{"formula": "Bi2 Ni1 O6", "sg": "P4₂/mnm", "xc": "r2SCAN+U", "lowest optical phonon frequency ω_opt(Γ) [cm⁻¹]": 64, "highest zone-centre vibrational wavenumber excluding the longitudinal-optical (LO) shift [cm⁻¹]": 666}